Computed values

Q: What does r2SCAN give for ScCuO2 (C2/m)?
A: The lowest photon energy hν with α ≥ 10 μm⁻¹ is 2.681 eV, the reflectance at 589 nm is 19.65 %, the refractive index at 589 nm is 2.592, the extinction coefficient at 589 nm is 0.000, the refractive index at 193 nm is 2.430 and the extinction coefficient at 193 nm is 1.033.

Q: What does r2SCAN+rVV10 shifted to the HSE06 gap give for C₁₈H₃₄MgN₄O₁₄ (P-1, No. 2)?
A: The direct absorption onset at α = 1 μm⁻¹ is 4.25 eV, the calculated absorption edge offset above Eg is 0.08 eV, the direct absorption onset at α = 10 μm⁻¹ is 4.26 eV, the coefficient of direct absorption for 589 nm light is 0.00 per μm and the maximum theoretical PV efficiency for a 0.5-micrometer-thick absorber (direct absorption only) is 0.0 %.